Calculated properties

formula, symmetry, theory, result
Am5V2O12, "C2/m, monoclinic", r2SCAN+U, Am-6d N(EF) per eV per Am atom 0.040; Am-5f N(EF) per eV per Am atom 1.30; V-3d N(EF) per eV per V atom 0.28; O-2p N(EF) per eV per O atom 0.11
Na3La2NdTe6, "C2/m, monoclinic", r2SCAN+rVV10, CBM effective mass 0.49 mₑ
Sr3PSb, "Pmmn, orthorhombic", r2SCAN meta-GGA, formation enthalpy -1.3 eV per atom
ScTaB4, P6/mmm, r2SCAN meta-GGA, Sc-site Vzz 2.10 ×10²¹ V/m²; EFG asymmetry parameter η at the Sc site 0.00; absolute value of eQV_zz/h at the scandium nucleus 11.2 MHz; highest NQR transition frequency for Sc 2.39 MHz; Ta-site Vzz 5.80 ×10²¹ V/m²; EFG asymmetry parameter η at the Ta site 0.00